DFT results

* KPd4F12 (R-3): r²SCAN shear modulus 24 GPa, Young's modulus 60 GPa
* (001)-oriented USb2O6 surface (C2/m), outermost layer O, subsurface Sb: r²SCAN+rVV10 calculated gap at face 1.42 eV
* TaZnCaN3 (Cc): HSE calculated least direct gap 4.07 eV
* rhombohedral alite (Ca3SiO5): r²SCAN shear modulus 54.2 GPa, Young's modulus 139 GPa, Poisson ratio 0.29, density 3.09 g/cm³, hydrostatic bulk modulus 108 GPa, universal anisotropy index 0.11 [measured: density = 3.224 g/cm³ (hexagonal); Ca3SiO5 (phase not stated): Young's modulus = 135 GPa]
* Bi4S3O4 (Amm2): SCAN+rVV10 electron effective mass 0.47 m_e
* La2ZnGa (P4/mmm): r²SCAN bulk modulus 51 GPa
* Mo2V4N3 (C2): r²SCAN density of states within about 0.2 eV of the Fermi level 0.772 states/eV per atom, shear modulus (Hill average) 137.7 GPa, Young's modulus (Hill average) 357.5 GPa, Poisson's ratio (Hill average) 0.298, longitudinal speed of sound in a polycrystal 8.069 km/s, transverse speed of sound in a polycrystal 4.328 km/s
* ZrPd9Ga2 (P4/mmm): r²SCAN field gradient Vzz (Zr) -0.10 ×10²¹ V/m², field gradient's asymmetry (Zr) 0.00, quadrupole coupling size (Zr) 0.411 MHz, highest NQR line (Zr) 0.123 MHz, field gradient Vzz (Ga) 0.13 ×10²¹ V/m², field gradient's asymmetry (Ga) 0.00